DFT results

According to r2SCAN with HSE06 band edges, Scᵢ in xenotime-type scandium phosphate (under the most favorable growth conditions for the defect) has an E_form (E_F at midgap) of 4.44 eV.

According to r2SCAN+rVV10 with HSE06 band edges, Teᵢ in B1 lead telluride (under the most favorable growth conditions for the defect) (remark: further charges may be stable) has an E_form (E_F at midgap) of 2.13 eV.

At the r2SCAN with HSE06 band edges level, Mg(Li) in cubic LiSr₂(CN₂)Br₃ (Fd-3m) (under the most favorable growth conditions for the defect) (remark: further charges may be stable) shows an E_form (E_F at midgap) of 0.41 eV.

At the r2SCAN+rVV10 with HSE06 band edges level, Hᵢ in rock-salt barium sulfide (under the most favorable growth conditions for the defect) shows an E_form (E_F at midgap) of 1.33 eV.

According to r2SCAN+rVV10 with HSE06 band edges, In on S's site in SrIn2S4 (Fddd) (site 32h at 0.02 -0.0 0.66, in the growth that favours it most) (remark: further charges may be stable) has an E_form (E_F at midgap) of 2.05 eV.

At the r2SCAN+rVV10 with HSE06 band edges level, Ag(Nb) in orthorhombic Rb₂AgNbS₄ (Fddd) (under the most favorable growth conditions for the defect) shows an E_form (E_F at midgap) of 2.07 eV.

At the r2SCAN with HSE06 band edges level, In vacancy in InAlP2 (I-42d) (in the growth that favours it most) (remark: further charges may be stable) shows an E_form (E_F at midgap) of 3.59 eV.

At the r2SCAN with HSE06 band edges level, Li(Ca) in orthorhombic Ca₂VO₄Cl (Pbcm) (defect at 4d (0.36, 0.53, 0.25), synthesis conditions under which it forms most readily) (remark: further charges may be stable) shows an E_form (E_F at midgap) of 0.91 eV.